When Sn5AlAu4 in C2/m, monoclinic is calculated with r2SCAN, the volume of the unit cell is 482.8 Å³, the number of formula units Z is 2 and the volume per atom is 24.14 Å³. When hexagonal GaTe is calculated with PBE+D3(BJ), the volume of the unit cell (Z = 4) is 239.9 Å³ and the volume per atom is 29.99 Å³. When LuAlWO6 in P312 is calculated with PBEsol, the volume of the unit cell (Z = 1) is 102.4 Å³. We ran r2SCAN+rVV10 on CoBr3 in C2/m, monoclinic and found that its volume of the unit cell is 386.0 Å³ and its number of atoms in the cell is 16. We ran r2SCAN on LaInOSe2 in P4/nmm and found that its volume of the unit cell is 230.4 Å³ and its number of atoms in the cell is 10. When WVNb in Imma, orthorhombic is calculated with HSE06, the volume of the unit cell (12 atoms) is 192.9 Å³. When C15H8ClNO2 in P-1, triclinic is calculated with r2SCAN+rVV10, the volume of the unit cell (54 atoms) is 541.6 Å³. We ran PBEsol on Zn3Mg2Se4Te in R3m, rhombohedral and found that its volume of the unit cell (hexagonal axes) is 750.2 Å³ and its number of atoms in the cell is 30. When RbHS in P4/nmm is calculated with r2SCAN, the volume of the unit cell is 142.2 Å³ and the number of atoms in the cell is 6. When B2 NiTi in Pm-3m, cubic is calculated with HSEsol, the volume of the unit cell (Z = 1) is 26.74 Å³. When Ga3LaBaO7 in Cmm2, orthorhombic is calculated with r2SCAN, the volume of the unit cell (48 atoms) is 722.9 Å³. We ran vdW-DF2 on Ag3PO4 in P-43m, cubic and found that its volume of the unit cell (8 atoms) is 127.4 Å³. When SnCaSr2O in P4/mmm, tetragonal is calculated with LDA, the volume of the unit cell (Z = 1) is 119.6 Å³. When Li3NaB2F10 in C2/m, monoclinic is calculated with HSE06, the volume of the unit cell is 354.0 Å³, the number of atoms in the cell is 32 and the volume per atom is 11.06 Å³. When AuPtPd2 in P4/mmm, tetragonal is calculated with LDA, the volume of the unit cell is 59.50 Å³ and the number of atoms in the cell is 4. When Ga2Pt4MnRe in R-3m, rhombohedral is calculated with PBEsol, the volume of the unit cell (hexagonal axes, 24 atoms) is 353.3 Å³ and the volume per atom is 14.72 Å³. When Mg4AuCu in I422 is calculated with r2SCAN, the volume of the unit cell (12 atoms) is 226.3 Å³. When V5Ta in P-3m1, trigonal is calculated with PET-OMat-S (machine-learned potential), the volume of the unit cell (6 atoms) is 85.86 Å³ and the volume per atom is 14.31 Å³. When AuPdTe4 in P-3m1, trigonal is calculated with r2SCAN, the volume of the unit cell (Z = 1) is 152.5 Å³. We ran r2SCAN on Sn2Ge2SSe3 in Cm and found that its volume of the unit cell is 403.7 Å³ and its number of formula units Z is 2. When monoclinic NbTe2 in C2/m is calculated with r2SCAN, the volume of the unit cell is 496.0 Å³, the number of atoms in the cell is 18 and the volume per atom is 27.55 Å³. We ran r2SCAN+rVV10 on ZrPr3K3S8 in R-3m, rhombohedral and found that its volume of the unit cell (hexagonal axes) is 1288 Å³ and its number of atoms in the cell is 45. When BiCa3 in Pm-3m, cubic is calculated with PBE, the volume of the unit cell (4 atoms) is 133.5 Å³. We ran LDA on Pt2Sn3S8Se2 in P3m1, trigonal (remark: doubtful: it relaxed to a cell whose proportions differ from the given one's by over 8%) and found that its volume of the unit cell is 302.1 Å³, its number of formula units Z is 1 and its volume per atom is 20.14 Å³. We ran r2SCAN on Al(OH)F2 in C2/c and found that its volume of the unit cell (Z = 4) is 171.0 Å³. We ran r2SCAN on NiCu6S7 in P3m1, trigonal and found that its volume of the unit cell is 235.9 Å³ and its number of formula units Z is 1. We ran LDA on Ca7Sb3O2 in I4/mmm, tetragonal and found that its volume of the unit cell is 542.4 Å³ and its number of formula units Z is 2. We ran HSEsol on CsBi2Br7 in P-1 and found that its volume of the unit cell is 741.4 Å³ and its number of formula units Z is 2. We ran r2SCAN on TiRhAl in Pnma and found that its volume of the unit cell (Z = 4) is 176.5 Å³. We ran Stillinger-Weber (force field) on wurtzite ZnSe in P63mc, hexagonal and found that its volume of the unit cell (Z = 2) is 91.09 Å³. We ran r2SCAN on Ga2CS in I-42d, tetragonal (remark: doubtful) and found that its volume of the unit cell is 252.9 Å³ and its number of formula units Z is 4. When Mg4ZnSeTe4 in Cm is calculated with PBEsol, the volume of the unit cell is 614.1 Å³ and the number of formula units Z is 2.